DFT results

| formula | space group | case | theory | remark | result |
|---|---|---|---|---|---|
| TlCuAsO₄ | C2/c, monoclinic | at 300 K | DFT-r2SCAN | - | κ_L along a in a single 100 nm grain 0.96 W/(m·K); κ_L along b in a single 100 nm grain 1.3 W/(m·K); lattice thermal conductivity κ_L of an individual 100 nm crystallite along the c axis 0.55 W/(m·K) |
| Zr-Cu-Zn compound Zr₃Cu₄Zn₂ | P-3m1, trigonal | - | DFT-r2SCAN | - | mean atomic volume 15.7 A^3/atom |
| titanium platinum oxide (Ti₅Pt₃O) | P6₃/mcm, hexagonal | - | DFT-r2SCAN | - | V_zz(O) -3.26 ×10²¹ V/m²; quadrupole asymmetry parameter for oxygen 0.00; modulus of the oxygen nuclear quadrupole coupling e²Qq/h 2.02 MHz; highest O NQR frequency 0.605 MHz |
| SnS2 | R-3m | - | r²SCAN + spin-orbit coupling | - | intrinsic thermopower at 900 K -452 uV/K |
| CaZr(BO₃)₂ (calcium zirconium borate) | R-3, rhombohedral | - | DFT-r2SCAN | - | stiffness coefficient c15 -8.8 GPa |
| MoO₃ (molybdenum trioxide) | Cmcm, orthorhombic | - | r²SCAN + spin-orbit coupling | The undoped crystal's own electrons and holes change the coefficient by 10 μV/K or more up to 10¹⁸ per cm³ at 300 K, up to 10²⁰ at 600 K and up to 10²⁰ at 900 K, and the second set's often at heavier doping and lower temperature too. Those values, of which some even have their sign reversed, hang on the gap, and on giving electrons and holes the same relaxation time. r2SCAN usually makes a gap too narrow. HSE06 gives these bands a gap of 1.10 eV | a-axis Seebeck coefficient α_a (undoped, T = 300 K) -438 uV/K; a-axis Seebeck coefficient α_a (undoped, T = 600 K) -242 uV/K; a-axis Seebeck coefficient α_a (undoped, T = 900 K) -183 uV/K; b-axis Seebeck coefficient α_b (undoped, T = 300 K) -412 uV/K; b-axis Seebeck coefficient α_b (undoped, T = 600 K) -140 uV/K; b-axis Seebeck coefficient α_b (undoped, T = 900 K) -9 uV/K |
| Mg-Ag-Au-In compound Mg₂AgAu₄In | R-3m, rhombohedral | - | DFT-r2SCAN | - | V_zz(Mg) 0.13 ×10²¹ V/m²; quadrupole asymmetry parameter for magnesium 0.00; modulus of the magnesium nuclear quadrupole coupling e²Qq/h 0.639 MHz; highest Mg NQR frequency 0.192 MHz; V_zz(Ag) -0.47 ×10²¹ V/m²; quadrupole asymmetry parameter for silver 0.00 |
| 3R-MoSeS | R3m | Nb on Mo's site | DFT-HSE06 | - | (0/−1) defect level above the top of the valence band 0.08 eV; (0/−1) defect level below the bottom of the conduction band 1.29 eV |
| sodium gold telluride (NaAuTe) | P6₃/mmc, hexagonal | - | DFT-r2SCAN | - | ρ 7.24 g/cc; energy above the convex hull of competing phases 15 meV/atom; E_coh per atom 2.86 eV per atom; electronic DOS g(E_F) 0.03 per eV per atom |
| calcium nickel fluoride (CaNiF₆) | R-3, rhombohedral | - | DFT (LDA) | doubtful | directional harmonic mean hole mass ⟨1/m_h*⟩⁻¹ 3.600 m₀ |
| NaMnF3 | Pnma | - | revPBE+D3 | - | bulk modulus B 58 GPa |
| AlPO4 | P6222 | (10-10) surface, ending in half a plane of AlP over 2 O | DFT-r2SCAN | - | γ_surf 1.68 J/m2 |
| V-Ru-Ga compound V₅RuGa₂ | P-4m2, tetragonal | - | PET-OMAD-S (machine-learned potential) | - | bulk modulus B 184 GPa |
| Ca-Ir-Sn compound CaIr₂Sn₂ | P4/nmm, tetragonal | - | DFT-r2SCAN | - | minimum iridium–tin bond distance d_min 2.60 Å; minimum calcium–tin bond distance d_min 3.34 Å |
| CuPSe | Pnma | - | DFT-PBEsol | - | calculated electronic band gap 0.00 eV |
| B3P2Sb | Imm2 | +1.2% uniaxial strain along [100] | DD-RSH-CAM | - | calculated direct band gap 1.425 eV |